Task: estimate the DFT (r2SCAN) result for PbSi$_6$ (P$\bar{3}$m1).
Answer: cell volume per atom 21.9 Å³ per atom

Task: estimate the hybrid DFT (HSE06) result for Ta$_7$YO$_{19}$ (Pm).
Answer: computed bandgap 3.88 eV

Q: What does the study of a defect (r2SCAN, along one configuration coordinate) give for Th$_{Ta}$ in M'-TaYO$_4$ (P2/c)?
A: The full width at half-maximum (FWHM) of the defect-related PL band at 300 K is 0.52 eV and the defect Huang-Rhys factor S is 9.9.

Q: What does DFT (r2SCAN) give for Cs2Zr(BO3)2 (R-3m)?
A: The computed bandgap is 4.05 eV.